| compound | symmetry | system | functional | result |
|---|---|---|---|---|
| ordered Mg0.8Zn0.2O | I4/m, no. 87 | temperature: 300 | r²SCAN+rVV10 | lattice thermal conductivity in its best direction at 300 K by the Boltzmann equation in r2SCAN 20.32 W/(m K); mean lattice thermal conductivity with one isotope of each element at 300 K by the Boltzmann equation in r2SCAN 20.69 W/(m K); share of the heat-carrying phonons' scattering that is by four-phonon collisions at 300 K by the Boltzmann equation in r2SCAN 6.8 %; free path beyond which half of the heat is carried at 300 K by the Boltzmann equation in r2SCAN 99.4 nm; lattice thermal conductivity along a at 300 K by the Boltzmann equation in r2SCAN 19.78 W/(m K); lattice thermal conductivity along b at 300 K by the Boltzmann equation in r2SCAN 19.78 W/(m K) |
| KIrO2 | P6_3/mmc, no. 194 | temperature: 300 | DFT-r2SCAN | lattice thermal conductivity in its best direction at 300 K by the Boltzmann equation in r2SCAN 65.90 W/(m K); mean lattice thermal conductivity with one isotope of each element at 300 K by the Boltzmann equation in r2SCAN 48.87 W/(m K); share of the heat-carrying phonons' scattering that is by four-phonon collisions at 300 K by the Boltzmann equation in r2SCAN 17.4 %; free path beyond which half of the heat is carried at 300 K by the Boltzmann equation in r2SCAN 76.0 nm; lattice thermal conductivity along a at 300 K by the Boltzmann equation in r2SCAN 65.90 W/(m K); lattice thermal conductivity along b at 300 K by the Boltzmann equation in r2SCAN 65.90 W/(m K) |
| MgSnN2 | Pna21 | - | DFT-r2SCAN | lattice thermal conductivity in its best direction at 300 K by the Boltzmann equation in r2SCAN 49.38 W/(m K) |
| SnSi2N2 | Cmc2_1, no. 36 | temperature: 300 | DFT-r2SCAN | lattice thermal conductivity in its best direction at 300 K by the Boltzmann equation in r2SCAN 62.73 W/(m K); mean lattice thermal conductivity with one isotope of each element at 300 K by the Boltzmann equation in r2SCAN 52.15 W/(m K); share of the heat-carrying phonons' scattering that is by four-phonon collisions at 300 K by the Boltzmann equation in r2SCAN 4.4 %; free path beyond which half of the heat is carried at 300 K by the Boltzmann equation in r2SCAN 262.3 nm; lattice thermal conductivity along a at 300 K by the Boltzmann equation in r2SCAN 37.84 W/(m K); lattice thermal conductivity along b at 300 K by the Boltzmann equation in r2SCAN 44.60 W/(m K) |
| Pb3Sb4O9 | R3, no. 146 | temperature: 300 | DFT-r2SCAN | lattice thermal conductivity in its best direction at 300 K by the Boltzmann equation in r2SCAN 0.51 W/(m K); mean lattice thermal conductivity with one isotope of each element at 300 K by the Boltzmann equation in r2SCAN 0.46 W/(m K); share of the heat-carrying phonons' scattering that is by four-phonon collisions at 300 K by the Boltzmann equation in r2SCAN 20.5 %; free path beyond which half of the heat is carried at 300 K by the Boltzmann equation in r2SCAN 4.9 nm; lattice thermal conductivity along a at 300 K by the Boltzmann equation in r2SCAN 0.43 W/(m K); lattice thermal conductivity along b at 300 K by the Boltzmann equation in r2SCAN 0.43 W/(m K) |
| X1-La2SiO5 | - | - | DFT-r2SCAN | lattice thermal conductivity in its best direction at 300 K by the Boltzmann equation in r2SCAN 3.63 W/(m K); rise in the lattice thermal conductivity in r2SCAN at 300 K with one isotope of each element 0.19 % |
| CuZnBeInSe4 | I-4, no. 82 | temperature: 300, grain: 20 | r²SCAN+rVV10 | lattice thermal conductivity in its best direction at 300 K by the Boltzmann equation in r2SCAN 8.40 W/(m K); mean lattice thermal conductivity with one isotope of each element at 300 K by the Boltzmann equation in r2SCAN 8.26 W/(m K); share of the heat-carrying phonons' scattering that is by four-phonon collisions at 300 K by the Boltzmann equation in r2SCAN 14.4 %; free path beyond which half of the heat is carried at 300 K by the Boltzmann equation in r2SCAN 132.6 nm; lattice thermal conductivity along a at 300 K by the Boltzmann equation in r2SCAN 8.40 W/(m K); lattice thermal conductivity along b at 300 K by the Boltzmann equation in r2SCAN 8.40 W/(m K) |
| PtHfO4 | Pnma | temperature: 300 | DFT-r2SCAN | lattice thermal conductivity in its best direction at 300 K by the Boltzmann equation in r2SCAN 47.17 W/(m K); mean lattice thermal conductivity with one isotope of each element at 300 K by the Boltzmann equation in r2SCAN 20.64 W/(m K); share of the heat-carrying phonons' scattering that is by four-phonon collisions at 300 K by the Boltzmann equation in r2SCAN 5.0 %; free path beyond which half of the heat is carried at 300 K by the Boltzmann equation in r2SCAN 64.4 nm; lattice thermal conductivity along a at 300 K by the Boltzmann equation in r2SCAN 11.35 W/(m K); lattice thermal conductivity along b at 300 K by the Boltzmann equation in r2SCAN 47.17 W/(m K) |